Computed values

Task: estimate the r²SCAN result for Pb2TiO4 (P42/mbc).
Answer: unit-cell volume 455.0 Å³ and number of atoms in the cell 28

Q: What does HSE give for α-Gd2S3?
A: The volume of the unit cell is 444.4 Å³ and the number of atoms in the cell is 20.

Task: estimate the GFN1-xTB (tight binding) result for In2AlP2As (P3m1).
Answer: unit-cell volume 148.7 Å³ and number of formula units Z 1

Task: estimate the r²SCAN result for Fe2GaB2 (Pmmn).
Answer: unit-cell volume 93.80 Å³ and number of atoms in the cell 10

Q: What does r²SCAN give for La12Y11GaO24(O2)12 (Cm)?
A: The unit cell volume is 2028 Å³, the number of atoms in the cell is 144 and the volume per atom is 14.08 Å³.

Task: estimate the GGA-PBEsol result for PbGe (Pmm2).
Answer: unit cell volume 252.6 Å³, number of atoms in the cell 8 and volume per atom 31.58 Å³

Task: estimate the GGA-PBEsol result for GdIr2Si2 (I4/mmm) (remark: not the ground state).
Answer: conventional cell volume 163.0 Å³, number of atoms in the cell 10 and volume per atom 16.30 Å³

Task: estimate the LDA result for K5H4F (R-3m).
Answer: unit-cell volume (hexagonal axes) 580.5 Å³ and number of formula units Z 3

Q: What does r²SCANh give for LiOsO2F2 (I41md)?
A: The cell volume V is 250.3 Å³, the number of atoms in the cell is 24 and the volume per atom is 10.43 Å³.

Task: estimate the GGA-PBE result for Lu3Ni6Si2 (Im-3m).
Answer: unit cell volume (44 atoms) 647.7 Å³ and volume per atom 14.72 Å³

Q: What does GGA-PBEsol give for Mg3SnO4 (Cm)?
A: The conventional cell volume is 427.4 Å³ and the number of formula units Z is 4.

Task: estimate the LDA result for InGa4AlNSb5 (Cm).
Answer: volume of the unit cell (Z = 2) 609.2 Å³

Q: What does r²SCAN give for Sc2Co2Sn (Immm)?
A: The volume of the conventional unit cell (Z = 2) is 172.6 Å³.

Task: estimate the r²SCAN result for TaNiGa (P-62m).
Answer: unit cell volume (Z = 3) 126.6 Å³ and volume per atom 14.06 Å³

Q: What does r²SCAN give for Y3FeC2 (Pmmm)?
A: The volume of the conventional unit cell (Z = 1) is 111.8 Å³ and the volume per atom is 18.64 Å³.

Q: What does r²SCAN+SOC give for Ti3ZrRu4 (Pmmm)?
A: The volume of the unit cell is 121.3 Å³ and the number of formula units Z is 1.